First-principles data

AlInO3 (R-3) by MACE-MPA-0 (machine-learned potential) -> volume of the unit cell (hexagonal axes) 324.3 Å³, number of formula units Z 6, volume per atom 10.81 Å³
SrGaSiH (P-3m1) by r2SCAN+D3 -> volume of the conventional unit cell 147.8 Å³, number of formula units Z 2
CuAl7 (Pmmm) by DFT (PBEsol) -> conventional cell volume 123.6 Å³, number of atoms in the cell 8, volume per atom 15.45 Å³
LiNaSe (P4/nmm) by DFT (PBEsol) -> unit cell volume (Z = 2) 118.3 Å³, volume per atom 19.72 Å³
HgCd5S4Te2 (P3m1) by DFT (PBEsol) -> volume of the unit cell (12 atoms) 332.8 Å³, volume per atom 27.74 Å³
Sr3AlO (Pm-3m) by DFT-LDA -> unit cell volume 128.1 Å³, number of atoms in the cell 5, volume per atom 25.63 Å³
GaCo5S8 (F-43m) by r2SCAN meta-GGA -> unit cell volume 864.1 Å³, number of atoms in the cell 56
TiZr3S8 (P1) by PET-OMAD-S (machine-learned potential) -> unit cell volume 230.5 Å³, number of formula units Z 1
AgLa2Si3 (Fmmm) by r2SCAN meta-GGA -> unit cell volume (48 atoms) 1086 Å³
tantalum carbide (P63/mmc) by DFT (PBE) -> unit-cell volume 52.67 Å³, number of atoms in the cell 4
ordered Sr0.5Ca1.5Zn (P4mm) by PET-OMat-S (machine-learned potential) -> volume of the unit cell (6 atoms) 193.1 Å³
Zr6C2N (P-31m) by r2SCAN meta-GGA -> unit cell volume 153.5 Å³, number of formula units Z 1
Pt2Ti2Mg (Immm) by AM05 -> conventional cell volume 165.0 Å³, number of formula units Z 2
sodium thioantimonate (Pban) by r2SCAN meta-GGA -> conventional cell volume 416.6 Å³, number of atoms in the cell 16
RbTlPb2Cl6 (R3) by DFT-LDA -> volume of the conventional unit cell (hexagonal axes) 924.0 Å³, number of formula units Z 3
Zr2K2O5 (C2/m) by r2SCAN meta-GGA -> unit cell volume 330.5 Å³, number of formula units Z 2
Pt3Al5 (Cmmm) by EAM (force field) (remark: doubtful: it relaxed to a cell whose proportions differ from the given one's by over 8%) -> unit-cell volume 244.1 Å³, number of formula units Z 2
germanium monosulfide (P63mc) by DFT-LDA -> conventional cell volume 81.65 Å³, number of atoms in the cell 4
ThOHF (R-3m) by SevenNet-0+D3(BJ) (machine-learned potential) -> unit cell volume (hexagonal axes) 318.7 Å³, number of atoms in the cell 24
AlInSb2 (I-42d) by r2SCAN+rVV10 -> volume of the unit cell 507.0 Å³, number of formula units Z 4
K2TeI6 (Fm-3m) by AM05 -> cell volume V 1588 Å³, number of atoms in the cell 36
La2NbIr4Si3 (P-4m2) by r2SCAN meta-GGA -> unit-cell volume (Z = 1) 182.6 Å³
Zn3Au2Nb (P4/mmm) by r2SCAN meta-GGA -> cell volume (6 atoms) 94.39 Å³, volume per atom 15.73 Å³
Zn2Ni3Hf (P-3m1) by DFT (PBEsol) -> unit cell volume 153.6 Å³, number of formula units Z 2